r²SCAN+rVV10 gives Cmcm TiSi2(010) on P43212 ZnP2(001) a shortest interatomic distance across the interface of 2.56 Å and an interfacial dipole shift of -0.467 eV.
r2SCAN predicts that tetragonal Pd6BiSe2 (space group I4mm) has an EFG tensor eigenvalue Vzz for Bi of 7.51 ×10²¹ V/m², a (Vxx − Vyy)/Vzz at the Bi site of 0.00, an absolute value of the nuclear quadrupole coupling constant of bismuth of 76.7 MHz and a highest ν_NQR(Bi) of 12.8 MHz.
rVV10 gives trigonal Hf2TiTe6 (space group P-3m1) (-2% biaxial strain parallel to (0001)) (remark: without LO-TO splitting) a highest Γ-point phonon frequency of 247 1/cm.
PET-OMAD-S (machine-learned potential) gives tetragonal Ba2InO3F (space group P4/nmm) (biaxially strained by +2% in the (001) plane, cell otherwise fixed) an elastic strain energy of 8.307 meV atom⁻¹ and a direction-averaged in-plane stress σip (positive for tension) of 3.675 GPa.
r²SCAN+U predicts that monoclinic Ba4CaCu2Cr4F28 (space group C2) has an onset of opposite-spin states below the top of the valence band of 1.18 eV and a width of the fully spin-polarized energy window above the CBM of 1.51 eV.
HSE06 predicts that monoclinic C14H12Br2CoO6 (space group C2/c) has a calculated band-gap energy of 2.88 eV.
r²SCAN+rVV10 predicts that triclinic C12H14Cu3I3N4S (space group P-1) has a cell volume per atom of 12.8 A^3/atom.
r2SCAN gives orthorhombic SrMg2TcN4 (space group Pmn2_1) an E_above_hull of 23 meV atom⁻¹, a cohesive energy of 4.59 eV per atom and a density ρ of 4.14 g/cc.
r²SCAN shifted to the HSE06 gap predicts that tetragonal CaBeCl4 (space group I4_1/amd) has a n⊥c (λ = 589 nm) of 1.71 and a c-axis refractive index at 589 nm of 1.74.
r2SCAN predicts that rhombohedral RbZn2BO3Cl2 (space group R32) has a me* of 0.49 mₑ.
r2SCAN predicts that V8Sn (space group I4/mmm) has a magnetic moment per atom of 0.00 μB per atom.
r²SCAN+SOC predicts that trigonal K3Zn2SnF9 (space group P-3m1) has a spin splitting of the valence band of 0.00 meV, a spin-splitting coefficient αVB of 0.00 eV Å, a spin-splitting energy ΔE (CB) of 0.00 meV and a conduction-band spin-splitting constant α of 0.00 eV Å.